First-principles data

Hg2Zn2SeTe3 in P-4m2, Sb substituting for Zn, 1 in 8 by DFT (r2SCAN) (remark: doubtful) → substitution energy E_sub 2.40 eV
Sn2SiGe3 in Pmm2, Bi substituting for Ge (next to 2 Ge and 2 Si), 1 in 12 by DFT-LDA (remark: doubtful: it includes the strain energy of another functional's geometry) → substitution energy E_sub 0.86 eV
MgCu2O3 in Pmmn, Ta substituting for Mg, 1 in 8 by N12 (remark: doubtful: it includes the strain energy of another functional's geometry) → substitution energy E_sub -1.51 eV
ordered Cd0.25Hg0.75Se0.25Te0.75 in Amm2, orthorhombic, Bi_Hg center (next to 1 Se and 3 Te), 1 in every 12 substituted by r2SCAN+SOC (remark: doubtful: it includes the strain energy of another functional's geometry) → substitution energy E_sub 1.25 eV
ordered YSc1.5In0.5N3 in P2/m, monoclinic, O_N center (next to 4 Sc and 2 Y), 1 in every 12 substituted by DFT (r2SCAN) → substitution energy E_sub -2.74 eV
ZnS (zinc(II) sulfide) in P3m1, trigonal, Hf_Zn center (site 2 of 8), 1 in every 24 substituted by DFT (PBEsol) → substitution energy E_sub 1.68 eV
SrBi2O6 in P-31m, trigonal, Co_Bi center, 1 in every 6 substituted by hybrid DFT (HSE06) (remark: doubtful) → substitution energy E_sub 1.53 eV
AgIn3P2Se2 in P-4m2, Si substituting for P, 1 in 8 by DFT (r2SCAN) → substitution energy E_sub 1.66 eV
YAu2Si2 in I4/mmm, tetragonal, Sn_Si center, 1 in every 10 substituted by DFT-LDA (remark: doubtful: it includes the strain energy of another functional's geometry) → substitution energy E_sub 0.68 eV
2H-tungsten telluride in P6_3/mmc, hexagonal, Sn_Te center, 1 in every 16 substituted by rSCAN (remark: doubtful: it includes the strain energy of another functional's geometry) → substitution energy E_sub 2.41 eV
WO2 (tungsten dioxide) in Fm-3m, cubic, Sc_W center, 1 in every 8 substituted by PET-MAD-S 1.6 (machine-learned potential) → substitution energy E_sub -6.54 eV
triclinic La2W2O9, Ge_W center (5-fold site), 1 in every 4 substituted by r2SCAN+rVV10 (remark: doubtful: it includes the strain energy of another functional's geometry) → substitution energy E_sub 6.23 eV
ordered Cs0.5K0.5NaTe in P4mm, tetragonal, Br_Te center (site 2 of 2), 1 in every 8 substituted by PET-OMat-S (machine-learned potential) → substitution energy E_sub -0.19 eV
beta′-molybdic oxide in P2_1/c, monoclinic, Zr_Mo center (site 2 of 2), 1 in every 8 substituted by MS1 (remark: doubtful: it includes the strain energy of another functional's geometry) → substitution energy E_sub -0.96 eV
ZrSnS2Te2 in P3m1, trigonal, Sb_Sn center (next to 6 Te), 1 in every 8 substituted by MACE-MPA-0 (machine-learned potential) (remark: doubtful: it includes the strain energy of another functional's geometry) → substitution energy E_sub 0.17 eV
In3S4 in I4_1/amd, tetragonal, Zr_In center (6-fold site), 1 in every 12 substituted by DFT (PBEsol) → substitution energy E_sub -2.27 eV
Co3B2O6 in Pnnm, orthorhombic, Cu_Co center (site 1 of 2), 1 in every 12 substituted by hybrid DFT (HSE06) (remark: not the ground state) → substitution energy E_sub 1.81 eV
NbSn3S8 in P3m1, trigonal, Sb_S center (site 3 of 8), 1 in every 24 substituted by r2SCAN+SOC (remark: doubtful: it includes the strain energy of another functional's geometry) → substitution energy E_sub 2.39 eV
Heusler Co2MnGa in Fm-3m, cubic, In_Mn center, 1 in every 8 substituted by MACE-MPA-0 (machine-learned potential) → substitution energy E_sub 1.25 eV
Ca2RuIrSn4 in Amm2, orthorhombic, Sr_Ca center (next to 3 Ir and 10 Sn), 1 in every 8 substituted by hybrid DFT (HSE06) → substitution energy E_sub 0.22 eV
SrRhCoSi2 in I-4m2, tetragonal, Ni_Si center, 1 in every 10 substituted by PET-OMat-S (machine-learned potential) → substitution energy E_sub 1.88 eV
PbZnS2 in P3m1, trigonal, Se_S center (site 4 of 4), 1 in every 16 substituted by r2SCAN+D3(BJ) → substitution energy E_sub 0.05 eV
CrHfAs2 in P-3m1, Zr substituting for Hf, 1 in 8 by DFT (PBEsol) → substitution energy E_sub -0.28 eV
ordered Hg0.5Zn0.5Se in I-42d, tetragonal, Ag_Zn center, 1 in every 8 substituted by PET-MAD-S 1.6 (machine-learned potential) → substitution energy E_sub 1.89 eV